Simulation summary

CaAsF (Cmcm) was studied in DFT-r2SCAN, where its unit-cell volume equals 218.5 Å³ and its number of atoms in the cell equals 12.
CdK4P2 (R-3m) was studied in DFT-PBEsol, where its conventional cell volume (hexagonal axes) equals 736.3 Å³ and its number of formula units Z equals 3.
Within DFT-r2SCAN, Ge3Ti (I4/mmm) is found to have a unit cell volume (8 atoms) of 135.1 Å³ and a volume per atom of 16.89 Å³.
Mg4NaO12V3 (I-42d) was studied in r2SCAN+U, where its unit-cell volume equals 904.8 Å³ and its number of atoms in the cell equals 80.
CdNaO2Rb (C2/m) was studied in AM05, where its volume of the conventional unit cell (Z = 4) equals 377.0 Å³.
Within PET-MAD-S 1.6 (machine-learned potential), C2ClFLa2N4 (Pm) is found to have a cell volume of 153.2 Å³, a number of atoms in the cell of 10 and a volume per atom of 15.32 Å³.
Ni3Sr (R-3m) was studied in PET-OMat-S (machine-learned potential), where its cell volume V (hexagonal axes) equals 218.4 Å³ and its number of formula units Z equals 3.
Within rVV10, AgHf (P4/nmm) is found to have a unit cell volume of 79.96 Å³ and a number of formula units Z of 2.
CrRh (Pmma) was studied in BLYP, where its cell volume V equals 53.74 Å³, its number of atoms in the cell equals 4 and its volume per atom equals 13.44 Å³.
KAuO2 (Cmcm) was studied in vdW-DF2 (remark: doubtful: it relaxed to a cell whose proportions differ from the given one's by over 8%), where its cell volume V equals 322.3 Å³, its number of atoms in the cell equals 16 and its volume per atom equals 20.14 Å³.
chalcopyrite AIS was studied in optB88-vdW, where its unit-cell volume equals 403.7 Å³, its number of atoms in the cell equals 16 and its volume per atom equals 25.23 Å³.
Within DFT-HSE06, perovskite strontium cerate is found to have a unit cell volume (20 atoms) of 315.0 Å³ and a volume per atom of 15.75 Å³.
CN2Nb2W (Amm2) was studied in PET-OMat-S (machine-learned potential), where its conventional cell volume (12 atoms) equals 131.5 Å³.
HfHg3 (Pm-3m) was studied in DFT-r2SCAN, where its cell volume equals 84.20 Å³ and its number of atoms in the cell equals 4.
I6Li2Te (R-3) was studied in optB86b-vdW, where its unit-cell volume (hexagonal axes, Z = 3) equals 931.0 Å³.
Within r2SCAN+rVV10, GdAg12Cd5InSn5Te12Se12 (C2) is found to have a unit cell volume of 2872 Å³ and a number of formula units Z of 2.
Within DFT-r2SCAN, Al5Co4Ta (P4/mmm) is found to have a cell volume of 122.9 Å³ and a number of formula units Z of 1.
Hg3Se4Tl2 (C2/c) was studied in r2SCAN+D3, where its unit cell volume (36 atoms) equals 1008 Å³.
Within r2SCAN+U, Cr3MnNa3O8 (R-3m) is found to have a cell volume (hexagonal axes) of 482.4 Å³, a number of formula units Z of 3 and a volume per atom of 10.72 Å³.
Within DFT-r2SCAN, C6CoCu3N6 (P-31m) (remark: doubtful: two programs disagree under PBEsol) is found to have a unit cell volume (Z = 1) of 254.1 Å³ and a volume per atom of 15.88 Å³.
Within DFT-PBEsol, Hf2O8VZr (P-42m) is found to have a cell volume (12 atoms) of 127.3 Å³ and a volume per atom of 10.61 Å³.
La2RuZn3 (R-3m) was studied in DFT-r2SCAN, where its volume of the conventional unit cell (hexagonal axes, 18 atoms) equals 356.6 Å³.
BiPd3SbSe2 (C2/m) was studied in PET-OMAD-S (machine-learned potential), where its volume of the conventional unit cell (28 atoms) equals 578.7 Å³.
Within DFT-PBEsol, SnN (Fm-3m) is found to have a unit cell volume (8 atoms) of 113.1 Å³.